AuPd8 (C2/m, #12) / r2SCAN / unit-cell volume 274.5 Å³ / number of formula units Z 2
TiCuSi2 (P4/nmm) / r2SCAN / unit cell volume 108.7 Å³ / number of formula units Z 2
CoFeReTi (P4mm, #99) / PET-OMat-S (machine-learned potential) / unit cell volume (4 atoms) 53.23 Å³
half-Heusler BiPtLu (F-43m, #216) / PBE / cell volume V (12 atoms) 300.9 Å³
Y2Ag2HfZrS8 (C2/m) / PBEsol / conventional cell volume 633.5 Å³ / number of formula units Z 2 / volume per atom 22.63 Å³
PdCo4Mn (P2/m, #10) / PBEsol / conventional cell volume 69.49 Å³ / number of formula units Z 1
CuAgRhTa (F-43m, #216) / WC / volume of the unit cell (Z = 4) 239.6 Å³ / volume per atom 14.98 Å³
GaNiSc (Imma, #74) / r2SCAN / unit cell volume 180.3 Å³ / number of atoms in the cell 12